Simulation summary

TiZr3O8 (space group I-42m), Al replacing Ti (Al_Ti)
functional: HSE06
transition level above valence band (+1/-1): 1.09 eV
transition level below conduction band (+1/-1): 4.04 eV

Ga2BaSi2O8 (space group C2/c), O self-interstitial (O_i)
functional: HSE06
transition level above valence band (+2/+1): 0.28 eV
transition level below conduction band (+2/+1): 5.72 eV
transition level above valence band (+1/0): 1.46 eV
transition level below conduction band (+1/0): 4.54 eV
transition level above valence band (0/-1): 3.30 eV
transition level below conduction band (0/-1): 2.70 eV

CdMg2Se3 (space group Cc), antisite Cd on the Se sublattice (Cd_Se), Wyck. 4a, frac. coords. 0.37 0.09 0.12
functional: DD-RSH-CAM
transition level above valence band (+1/0): 2.56 eV
transition level below conduction band (+1/0): 1.11 eV

Mg5Rb2As4 (space group Cmcm), vanadium replacing Mg, 8f site at (0, 0.36, 0.61)
functional: HSE06
transition level above valence band (+1/0): 0.81 eV
transition level below conduction band (+1/0): 1.29 eV
transition level above valence band (0/-1): 2.03 eV
transition level below conduction band (0/-1): 0.07 eV

PtCdGeO5 (space group C2/c), Cd vacancy (V_Cd)
functional: DD-RSH-CAM
remark: further charges may be stable
transition level above valence band (-1/-2): 1.91 eV
transition level below conduction band (-1/-2): 1.50 eV

hexagonal lanthanum sesquioxide (space group P-3m1), Pt replacing La (Pt_La)
functional: HSE06
transition level above valence band (+2/+1): 0.78 eV
transition level below conduction band (+2/+1): 4.50 eV
transition level above valence band (+1/-1): 1.72 eV
transition level below conduction band (+1/-1): 3.56 eV

trigonal hafnium molybdate (space group P-31c), C replacing O (C_O), 12i site at (0.05, 0.36, 0.8)
functional: r²SCAN+rVV10 with HSE06 band edges
transition level above valence band (+4/+3): 2.33 eV
transition level below conduction band (+4/+3): 2.34 eV
transition level above valence band (0/-2): 3.68 eV
transition level below conduction band (0/-2): 0.99 eV

zinc-blende GaAs (space group F-43m), Cu on Ga's site next to Se on As's site
functional: HSE06
transition level above valence band (0/-1): 0.23 eV
transition level below conduction band (0/-1): 1.12 eV

hafnium zirconate (space group Pc), oxygen–hafnium divacancy (V_O–V_Hf), compositionally ordered alloy
functional: PBE0
transition level above valence band (-2/-3): 5.39 eV

beryllium phosphinate (space group P41212), Al replacing Be (Al_Be)
functional: HSE06
transition level above valence band (+1/0): 5.78 eV
transition level below conduction band (+1/0): 1.74 eV
transition level above valence band (0/-1): 5.84 eV
transition level below conduction band (0/-1): 1.68 eV

CaGaO4B (space group Ccc2), Li replacing Ca (Li_Ca)
functional: r²SCAN with HSE06 band edges
transition level above valence band (0/-1): 2.01 eV
transition level below conduction band (0/-1): 3.84 eV

MoMgN2 (space group P63/mmc), N vacancy (V_N)
functional: HSE06
transition level above valence band (+1/0): 0.20 eV
transition level below conduction band (+1/0): 1.04 eV
transition level above valence band (0/-1): 0.56 eV
transition level below conduction band (0/-1): 0.68 eV

Sr2ZnP2 (space group Cmc21), interstitial P
functional: r²SCAN+rVV10 with HSE06 band edges
remark: further charges may be stable
transition level above valence band (+1/-1): 0.72 eV
transition level below conduction band (+1/-1): 0.82 eV

zinc-blende BeS (space group F-43m), Li on Be's site
functional: r²SCAN with HSE06 band edges
remark: further charges may be stable
transition level above valence band (0/-1): 0.94 eV
transition level below conduction band (0/-1): 3.15 eV

Pb4O8BP (space group P21/c), Cl replacing O (Cl_O), atomic position 4e: 0.21, 0.72, 0.16
functional: r²SCAN with HSE06 band edges
remark: further charges may be stable
transition level above valence band (+1/-1): 2.83 eV
transition level below conduction band (+1/-1): 1.08 eV

Tl3BSe3 (space group P21/m), Se self-interstitial (Se_i)
functional: r²SCAN+rVV10 with HSE06 band edges
transition level above valence band (0/-2): 0.90 eV
transition level below conduction band (0/-2): 0.34 eV

norsethite barium magnesium carbonate (space group R-3c), O vacancy (V_O)
functional: DD-RSH-CAM
transition level above valence band (+2/0): 4.81 eV
transition level below conduction band (+2/0): 4.26 eV
transition level above valence band (0/-1): 7.43 eV
transition level below conduction band (0/-1): 1.64 eV
transition level above valence band (-1/-2): 8.36 eV
transition level below conduction band (-1/-2): 0.71 eV

CaBa2F6 (space group Immm), Y replacing Ba (Y_Ba)
functional: HSE06
transition level above valence band (+1/0): 8.01 eV
transition level below conduction band (+1/0): 0.65 eV
transition level above valence band (0/-1): 8.09 eV
transition level below conduction band (0/-1): 0.57 eV
transition level above valence band (-1/-2): 8.40 eV
transition level below conduction band (-1/-2): 0.26 eV

4H-carborundum (space group P63mc), vacancy–F complex (V_C–F_C)
functional: r2SCAN
transition level above valence band (+3/+2): 0.53 eV
transition level above valence band (+2/+1): 0.89 eV
transition level above valence band (+1/0): 1.64 eV
transition level above valence band (0/-1): 1.83 eV

SbAs3Se6 (space group P21/m), N replacing Se (N_Se), atomic position 2e: 0.6, 0.25, 0.44
functional: HSE06
transition level above valence band (0/-1): 0.00 eV
transition level below conduction band (0/-1): 0.94 eV

amorphous WO3, Sb on W's site, mean over sites
functional: HSE06
remark: this method failed its lab check; a learned potential made the glass
transition level above valence band (-1/-3): 2.96 eV
transition level below conduction band (-1/-3): 0.81 eV

Be2Ge2AsP3 (space group C2), As vacancy (V_As)
functional: DD-RSH-CAM
transition level above valence band (+1/0): 0.50 eV
transition level below conduction band (+1/0): 1.03 eV
transition level above valence band (0/-1): 0.97 eV
transition level below conduction band (0/-1): 0.56 eV

Cu2P7 (space group C2/m), S on P's site, site 8j at 0.12 0.34 0.17
functional: HSE06
transition level above valence band (+1/0): 0.32 eV
transition level below conduction band (+1/0): 0.96 eV
transition level above valence band (0/-1): 0.88 eV
transition level below conduction band (0/-1): 0.40 eV

Bi12SnO20 (space group I23), O vacancy, site 8c at 0.19 0.19 0.19
functional: DD-RSH-CAM
remark: further charges may be stable
transition level above valence band (+2/0): 2.97 eV
transition level below conduction band (+2/0): 1.18 eV

Ga2GeSe (space group I-42d), Se vacancy (V_Se)
functional: DD-RSH-CAM
remark: further charges may be stable
transition level above valence band (+2/0): 0.48 eV
transition level below conduction band (+2/0): 0.85 eV
transition level above valence band (0/-2): 1.05 eV
transition level below conduction band (0/-2): 0.29 eV

Sr3BO3P (space group P63/mmc), antisite P on the B sublattice (P_B)
functional: r²SCAN with HSE06 band edges
remark: further charges may be stable
transition level above valence band (+1/0): 0.26 eV
transition level below conduction band (+1/0): 2.65 eV

Ca3SrTe4 (space group Cmmm), I replacing Te (I_Te), 4i site at (0, 0.25, 0)
functional: HSE06
transition level above valence band (+1/0): 2.27 eV
transition level below conduction band (+1/0): 0.04 eV

ZnHgS2 (space group P-4m2), La replacing Hg (La_Hg)
functional: r²SCAN with HSE06 band edges
transition level above valence band (+1/0): 1.53 eV
transition level below conduction band (+1/0): 0.01 eV

Zn3SeS2 (space group Cc), F on Se's site
functional: r²SCAN with HSE06 band edges
transition level above valence band (+1/-1): 2.24 eV
transition level below conduction band (+1/-1): 0.74 eV

TbKS2 (space group R-3m), N replacing S (N_S)
functional: r²SCAN+rVV10 with HSE06 band edges
remark: 4f levels left out
transition level above valence band (0/-1): 0.86 eV
transition level below conduction band (0/-1): 2.33 eV

SrGe2P2 (space group P42mc), Ge vacancy (V_Ge), atomic position 4e: 0.33, 0.5, 0.37
functional: r²SCAN with HSE06 band edges
remark: further charges may be stable
transition level above valence band (+2/+1): 0.03 eV
transition level below conduction band (+2/+1): 1.10 eV
transition level above valence band (+1/0): 0.18 eV
transition level below conduction band (+1/0): 0.94 eV
transition level above valence band (0/-4): 1.09 eV
transition level below conduction band (0/-4): 0.03 eV

indium antimonate (space group P21/c), Cl replacing O (Cl_O), atomic position 4e: 0.17, 0.17, 0.37
functional: HSE06
transition level above valence band (+1/0): 2.71 eV
transition level below conduction band (+1/0): 0.02 eV